Calculated properties

According to HSE06+D3, ordered InTe0.5Se0.5 (P-6m2, #187) (P-6m2 order with 0% unlike pairs) has an energy relative to the P-6m2 order with 33% unlike pairs of 0.021 meV/atom.
According to r2SCAN with spin–orbit coupling, CrInAsO6 (P42nm, #102) has an orbital moments (spins along c, Cr) of -0.028 μB and an orbital moments (spins along a, Cr) of -0.033 μB.
At the r2SCAN meta-GGA level, a configurationally random alloy of Mn0.25Ta0.75CoGe (Pnma, #62) shows a volume of 13.8 Å³ per atom.
According to r2SCAN+rVV10, Cs2Ni3S4 (P63/mmc) has a shear modulus of 7.2 GPa, a Young's modulus of 19.9 GPa, a Poisson ratio of 0.39, a density of 4.33 g/cm³, a hydrostatic bulk modulus of 28.6 GPa and a universal anisotropy index of 15.
According to r2SCAN+U, Cr3YRa2O8 (P4/mmm, #123) has a sizes of spin moments (with spin-orbit coupling, Cr) of 2.34 μB and a net spin moment (with spin-orbit coupling) of 3.35 μB per formula unit.
At the r2SCAN meta-GGA level, PdCdSb (F-43m) shows a shear modulus of 24 GPa and a Young's modulus of 66 GPa.
At the r2SCAN meta-GGA level, La2NiCu2 (C2/m) shows an interband ε2 (3 eV) of 10 and an interband ε2 (5 eV) of 5.2.
At the r2SCAN meta-GGA level, AgZr4Sc5 (P4/mmm, #123) shows a mean Bader basin volume (Sc) of 14.6 Å³, a mean Bader basin volume (Zr) of 32.4 Å³ and a mean Bader basin volume (Ag) of 27.6 Å³.
At the r2SCAN+rVV10 level, C6H4ClN3O5 (P21/c, #14) shows an electrons per atom (filled shells, N 2p) of 2.4, a band centre from the valence band top (filled shells, N 2p) of -6.13 eV, an electrons per atom (filled shells, Cl 3p) of 5.0 and a band centre from the valence band top (filled shells, Cl 3p) of -2.95 eV.
According to r2SCAN meta-GGA, Sr3BO3As (P63/mmc, #194) (at 300 K) has a frequency below which heat is carried in 100 nm grains (50%) of 67 cm-1 and a frequency below which heat is carried in 100 nm grains (90%) of 211 cm-1.
According to r2SCAN meta-GGA, Sr2Cu4Ga3Ge (P-4m2) has an interband ε2 (0.5 eV) of 71, an interband ε2 (0.75 eV) of 56, an interband ε2 (1 eV) of 33, an interband ε2 (1.25 eV) of 29, an interband ε2 (1.5 eV) of 29 and an interband ε2 (2 eV) of 13.
According to r2SCAN meta-GGA, CoNi2Sb (P4/mmm, #123) has a field gradient Vzz (Ni) of 2.35 ×10²¹ V/m², a field gradient's asymmetry (Ni) of 0.87, a quadrupole coupling size (Ni) of 9.20 MHz, a highest NQR line (Ni) of 5.15 MHz, a field gradient Vzz (Co) of -1.83 ×10²¹ V/m² and a field gradient's asymmetry (Co) of 0.00.
At the r2SCAN meta-GGA level, Mn3VTa2 (P4/mmm, #123) shows a unscreened plasma energy of free electrons of 4.36 eV, a least unscreened plasma energy over polarisations of 4.31 eV, a lowest plasmon of 22.37 eV, a sunlight absorbed by an opaque piece of 41 %, a daylight through a 10 nm film of 10 % and a width of hyperbolic range of 0.00 eV.
At the HSE06 hybrid DFT level, EuRbO2 (R-3m, #166) shows a calculated least direct gap of 3.56 eV.
At the r2SCAN shifted to the HSE06 gap level, GaMnMg2N4 (Pmn21, #31) shows a refractive index at 589 nm (along a) of 2.93, a refractive index at 589 nm (along b) of 2.73 and a refractive index at 589 nm (along c) of 3.01.
According to r2SCAN meta-GGA, Zr3Pd4Bi2Sb2 (I-42m) has a mean electron effective mass of 0.36 electron masses.